Simulation summary

formula & symmetry & method & density [g/cm³] & energy above competing phases [meV/atom] & cohesive energy [eV/atom] \\
\hline
In7GeIrO8 & F-43m & GGA-PBE & 7.28 & -39 & 4.38 \\